According to r²SCAN shifted to the HSE06 gap, NaLiCu2Cl4 in I-42m has an onset of direct absorption at 1 per μm of 3.55 eV, a calculated onset above band gap of 0.04 eV, an onset of direct absorption at 10 per μm of 5.34 eV, a direct absorption at 589 nm of 0.00 per μm and an efficiency of an ideal solar cell 0.5 μm thick by direct absorption of 1.0 %.
According to r²SCAN+rVV10 shifted to the HSE06 gap, TlN2H6Br in C2/c, no. 15 has an onset of direct absorption at 1 per μm of 4.49 eV, a calculated onset above band gap of 0.03 eV, an onset of direct absorption at 10 per μm of 4.60 eV, a direct absorption at 589 nm of 0.00 per μm and an efficiency of an ideal solar cell 0.5 μm thick by direct absorption of 0.0 %.
At the r²SCAN+rVV10 shifted to the HSE06 gap level, MgRb4Cl6 in R-3c, no. 167 shows an onset of direct absorption at 1 per μm of 6.29 eV, a calculated onset above band gap of 0.05 eV, an onset of direct absorption at 10 per μm of 7.17 eV, a direct absorption at 589 nm of 0.00 per μm and an efficiency of an ideal solar cell 0.5 μm thick by direct absorption of 0.0 %.
According to r²SCAN+U shifted to the HSE06 gap, ZnCr2O(PO4)2 in Pnma has an onset of direct absorption at 1 per μm of 4.37 eV, a calculated onset above band gap of 0.43 eV, an onset of direct absorption at 10 per μm of 4.77 eV, a direct absorption at 589 nm of 0.00 per μm and an efficiency of an ideal solar cell 0.5 μm thick by direct absorption of 0.0 %.
According to r²SCAN+rVV10 shifted to the HSE06 gap, C21H16OS in P-1 has an onset of direct absorption at 1 per μm of 3.51 eV, a calculated onset above band gap of 0.03 eV, an onset of direct absorption at 10 per μm of 3.58 eV, a direct absorption at 589 nm of 0.00 per μm and an efficiency of an ideal solar cell 0.5 μm thick by direct absorption of 1.2 %.
At the r²SCAN+U shifted to the HSE06 gap level, NaCr(SO4)2 in P-3 shows an onset of direct absorption at 1 per μm of 5.09 eV, a calculated onset above band gap of 0.07 eV, an onset of direct absorption at 10 per μm of 5.36 eV, a direct absorption at 589 nm of 0.00 per μm and an efficiency of an ideal solar cell 0.5 μm thick by direct absorption of 0.0 %.
According to r²SCAN shifted to the HSE06 gap, Pb3Al2F12 in P21/c has an onset of direct absorption at 1 per μm of 6.69 eV, a calculated onset above band gap of 0.03 eV, an onset of direct absorption at 10 per μm of 6.89 eV, a direct absorption at 589 nm of 0.00 per μm and an efficiency of an ideal solar cell 0.5 μm thick by direct absorption of 0.0 %.
At the r²SCAN+rVV10 shifted to the HSE06 gap level, GaSeCl in Pmn21, no. 31 shows an onset of direct absorption at 1 per μm of 3.89 eV, a calculated onset above band gap of 0.05 eV, an onset of direct absorption at 10 per μm of 4.23 eV, a direct absorption at 589 nm of 0.00 per μm and an efficiency of an ideal solar cell 0.5 μm thick by direct absorption of 0.1 %.
According to r²SCAN+rVV10 shifted to the HSE06 gap, RaAtF in P4/nmm, no. 129 has an onset of direct absorption at 1 per μm of 4.19 eV, a calculated onset above band gap of 0.04 eV, an onset of direct absorption at 10 per μm of 5.14 eV, a direct absorption at 589 nm of 0.00 per μm and an efficiency of an ideal solar cell 0.5 μm thick by direct absorption of 0.0 %.
At the r²SCAN+rVV10 shifted to the HSE06 gap level, C18H16FNO in P21 shows an onset of direct absorption at 1 per μm of 4.07 eV, a calculated onset above band gap of 0.00 eV, an onset of direct absorption at 10 per μm of 4.20 eV, a direct absorption at 589 nm of 0.00 per μm and an efficiency of an ideal solar cell 0.5 μm thick by direct absorption of 0.0 %.
According to r²SCAN shifted to the HSE06 gap, Rb5IO6 in C2/m has an onset of direct absorption at 1 per μm of 4.08 eV, a calculated onset above band gap of 0.89 eV, an onset of direct absorption at 10 per μm of 5.04 eV, a direct absorption at 589 nm of 0.00 per μm and an efficiency of an ideal solar cell 0.5 μm thick by direct absorption of 0.2 %.
According to r²SCAN+rVV10 shifted to the HSE06 gap, PH4Cl in P4/nmm has an onset of direct absorption at 1 per μm of 5.84 eV, a calculated onset above band gap of 0.04 eV, an onset of direct absorption at 10 per μm of 6.20 eV, a direct absorption at 589 nm of 0.00 per μm and an efficiency of an ideal solar cell 0.5 μm thick by direct absorption of 0.0 %.